Computed values

When KNa<sub>2</sub>SbS<sub>4</sub> (space group No. 121) is calculated with r2SCAN+rVV10, the total magnetic moment is 0.00 μB per formula unit.
When LaCo3 (space group R-3m) is calculated with r²SCAN, the total magnetic moment is 0.00 μB/formula unit.
When CrRh3O6 (space group P21/c) is calculated with HSE06, the magnetic moment is 0.00 μB/formula unit.
We ran r²SCAN on Co<sub>2</sub>PtPd (space group No. 47) (remark: another spin order may be lower) and found that its total magnetic moment is 4.79 μB per formula unit.
We ran r²SCAN on Cr<sub>2</sub>CoB<sub>2</sub> (space group No. 127) and found that its total spin moment is 4.61 μB/formula unit.
When TbSBr (space group Pmmn) is calculated with HSE06+D3(BJ) (remark: not the ground state), the total magnetic moment is 6.0 μB per formula unit.
We ran r²SCAN on SrCaNd2Co4 (space group P3m1) (remark: 4f moments left out) and found that its net magnetic moment is 0.1 μB per formula unit.
We ran PBE+U on Ba<sub>2</sub>GdMoO<sub>6</sub> (space group No. 2) and found that its total spin moment is 0.00 μB per formula unit.
When P4S4 (space group P21) is calculated with r2SCAN+D4, the total spin moment is 0.00 μB per formula unit.
When Li5Mg2AlP4 (space group I-42m) is calculated with r²SCAN, the magnetic moment is 0.00 μB per formula unit.
When Li<sub>2</sub>ZnSiSe<sub>4</sub> (space group No. 31) is calculated with HSEsol, the magnetic moment is 0.00 μB per formula unit.
We ran r²SCAN on RbCuPdF<sub>5</sub> (space group No. 74) and found that its total magnetic moment per formula unit is 0.00 μB.
We ran AM05 on ZrVN<sub>2</sub> (space group No. 123) (remark: another spin order may be lower) and found that its total magnetic moment per formula unit is 1.14 μB.
We ran r2SCANh on Bi<sub>11</sub>Sc<sub>12</sub>TaO<sub>48</sub> (space group No. 5) and found that its magnetic moment is 0.00 μB per formula unit.
We ran PBE on Ni<sub>3</sub>BAs (space group No. 63) and found that its total magnetic moment is 0.00 μB/formula unit.
When Nb<sub>5</sub>Ge<sub>3</sub>C (space group No. 193) is calculated with r2SCAN+rVV10, the net magnetic moment per formula unit is 0.00 μB.
We ran r2SCAN+rVV10 on KCuBr<sub>3</sub> (space group No. 14) and found that its magnetic moment is 0.00 μB per formula unit.
When ScTiTaO<sub>6</sub> (space group No. 102) is calculated with r²SCAN, the magnetic moment is 0.00 μB per formula unit.
We ran r2SCAN+rVV10 on CuInSe<sub>2</sub> (space group No. 115) and found that its magnetic moment per formula unit is 0.00 μB.
We ran r²SCAN on CaNb<sub>6</sub>Ga (space group No. 200) and found that its total spin moment per formula unit is 0.00 μB.
We ran r²SCAN on LuHf<sub>2</sub>Ta<sub>4</sub>N<sub>8</sub> (space group No. 63) and found that its magnetic moment is 0.00 μB per formula unit.
When YRuRhB<sub>2</sub> (space group No. 43) is calculated with PBE, the net moment is 0.00 μB per formula unit.
When Y<sub>2</sub>MgPd<sub>2</sub> (space group No. 127) is calculated with r²SCAN, the magnetic moment is 0.00 μB per formula unit.
When NH<sub>4</sub>FeO<sub>2</sub> (space group No. 122) is calculated with r²SCAN, the net magnetic moment per formula unit is 0.00 μB.